{"formula": "N–Nb pair (3-fold coordinated N) in 6-nm-thick HfO₂ on top of 3.5-nm-thick SiO₂", "xc": "r2SCAN (Freysoldt)", "memory window [V]": 2.00}